Q: What does r2SCAN+D3(BJ) give for ordered Cd0.25Zn0.75Se in R3m?
A: The cell volume (hexagonal axes) is 570.6 Å³, the number of atoms in the cell is 24 and the volume per atom is 23.77 Å³.

Q: What does N12 give for LiRuO3 in C2/m?
A: The cell volume (20 atoms) is 202.0 Å³ and the volume per atom is 10.10 Å³.